DFT results

BaSrCaBr₆ in P3̄1c, no. 163 / r²SCAN+rVV10 shifted to the HSE06 gap / refractive index extrapolated to infinite wavelength: 1.72 / electronic contribution to the dielectric constant: 2.97 / 589 nm refractive index: 1.76 / optical birefringence (λ → ∞): 0.018 / birefringence (λ = 589 nm): 0.019 / Vd: 35
RbMnPaO₅ in Cc, no. 9 / r²SCAN+U shifted to the HSE06 gap / refractive index extrapolated to infinite wavelength: 2.05 / electronic contribution to the dielectric constant: 4.19 / 589 nm refractive index: 2.23 / optical birefringence (λ → ∞): 0.133 / birefringence (λ = 589 nm): 0.233 / direct absorption onset at α = 1 μm⁻¹: 2.32 eV
CsIn₄Br₅ in I4/mmm, no. 139 / r²SCAN+rVV10 shifted to the HSE06 gap / refractive index extrapolated to infinite wavelength: 2.22 / electronic contribution to the dielectric constant: 4.91 / 589 nm refractive index: 2.47 / optical birefringence (λ → ∞): 0.002 / birefringence (λ = 589 nm): 0.061 / direct absorption onset at α = 1 μm⁻¹: 2.25 eV
ordered Rb₀.₅K₀.₅Br in R3̄m, no. 166 / r²SCAN+rVV10 shifted to the HSE06 gap / refractive index extrapolated to infinite wavelength: 1.61 / electronic contribution to the dielectric constant: 2.58 / 589 nm refractive index: 1.63 / optical birefringence (λ → ∞): 0.001 / birefringence (λ = 589 nm): 0.001 / Vd: 39
Sr₂PH in P2₁/c, no. 14 / r²SCAN shifted to the HSE06 gap / refractive index extrapolated to infinite wavelength: 2.41 / electronic contribution to the dielectric constant: 5.83 / 589 nm refractive index: 2.72 / optical birefringence (λ → ∞): 0.035 / birefringence (λ = 589 nm): 0.075 / direct absorption onset at α = 1 μm⁻¹: 2.47 eV
CsICl₆ in C2/c, no. 15 / r²SCAN shifted to the HSE06 gap + SOC / refractive index extrapolated to infinite wavelength: 2.23 / electronic contribution to the dielectric constant: 4.98 / 589 nm refractive index: 2.48 / optical birefringence (λ → ∞): 0.023 / birefringence (λ = 589 nm): 0.041 / Vd: 4.5
LiCuZrS3 in P21/m / r²SCAN shifted to the HSE06 gap / refractive index extrapolated to infinite wavelength: 2.99 / electronic contribution to the dielectric constant: 8.91 / 589 nm refractive index: 3.40 / optical birefringence (λ → ∞): 0.445 / birefringence (λ = 589 nm): 0.722 / direct absorption onset at α = 1 μm⁻¹: 1.36 eV
C₇H₄ONBr in P2₁, no. 4 / r²SCAN+rVV10 shifted to the HSE06 gap / refractive index extrapolated to infinite wavelength: 1.91 / electronic contribution to the dielectric constant: 3.64 / 589 nm refractive index: 1.99 / optical birefringence (λ → ∞): 0.581 / birefringence (λ = 589 nm): 0.662 / Vd: 13
AgAsSe2 in R-3 / r²SCAN+rVV10 shifted to the HSE06 gap / refractive index extrapolated to infinite wavelength: 3.16 / electronic contribution to the dielectric constant: 9.96 / 589 nm refractive index: 3.72 / optical birefringence (λ → ∞): 0.421 / birefringence (λ = 589 nm): 0.582 / direct absorption onset at α = 1 μm⁻¹: 1.85 eV
SrLaCuOsO₆ in P1, no. 1 / r²SCAN shifted to the HSE06 gap / refractive index extrapolated to infinite wavelength: 2.43 / electronic contribution to the dielectric constant: 5.88 / 589 nm refractive index: 2.73 / optical birefringence (λ → ∞): 0.309 / birefringence (λ = 589 nm): 0.625 / direct absorption onset at α = 1 μm⁻¹: 2.47 eV
Ba₅Bi₃F in I4/mcm, no. 140 / r²SCAN+rVV10 shifted to the HSE06 gap / refractive index extrapolated to infinite wavelength: 3.23 / electronic contribution to the dielectric constant: 10.5 / 589 nm refractive index: 3.67 / optical birefringence (λ → ∞): 0.152 / birefringence (λ = 589 nm): 0.584 / direct absorption onset at α = 1 μm⁻¹: 1.06 eV
raspite (lead tungstate) / r²SCAN shifted to the HSE06 gap / refractive index extrapolated to infinite wavelength: 2.21 / electronic contribution to the dielectric constant: 4.87 / 589 nm refractive index: 2.28 / optical birefringence (λ → ∞): 0.090 / birefringence (λ = 589 nm): 0.104 / Vd: 22 [measured: refractive index 2.3 (raspite, at 589 nm); PbWO4 (I41/a): electronic permittivity 4.3 (single crystal, in the basal plane, 293 K, infrared reflectivity oscillator fit); PbWO4 (stolzite, I41/a): size of the birefringence 0.08 (at 589 nm)]